First-principles data

Compound, Space group, Theory, Remark, Total magnetic moment [μB per formula unit]
LaRh, #194, r2SCAN, -, 0.00
gamma-MgH2, Pbcn, r2SCAN, -, 0.00
LuAgMg4S6, Fddd, r2SCAN, -, 0.00
L12 Fe3Ga, #221, r2SCAN, -, 7.26
ilmenite-type ZnSiO3, #148, HSE06, -, 0.00
MoCoAl5, #123, HSE06, another spin order may be lower, 0.83
CrMoSe4, #187, r²SCAN+rVV10, -, 0.00
Sc5TiIn6, #71, r2SCAN, -, 0.00
Sc3Al5Ir4Co2Ni2, #6, PBEsol, another spin order may be lower, 1.19
MnMoTeO6, #18, r2SCAN, -, 0.00
FeCo4, #87, WC, -, 9.72
C14 ScMn2, -, HSEsol, -, 0.01
LuHf2Re6, #166, r2SCAN, -, 0.00
Zn21NiIn2Te24, #6, r2SCAN, -, 0.00
TmOI, #129, r²SCAN+rVV10, 4f moments left out, 0.00
Ca2LaAgF8, #139, HSE06, -, 0.00
CsAuSe3, C2/c, PBE, -, 0.00
In2BP3O12, #176, r²SCANh, -, 0.00
TlAlF4, C2/c, HSE06, -, 0.00
TiNbCo4, #216, r2SCAN, -, 5.36
Ho3Au3Sb4, #220, r2SCAN, 4f moments left out, 0.00
Y5Co4C8Cl2, #38, PBE, -, 0.00
FeNiPt2, #123, r2SCAN, -, 5.07
Co2Os2O7, #227, PBE+U, another spin order may be lower, 3.98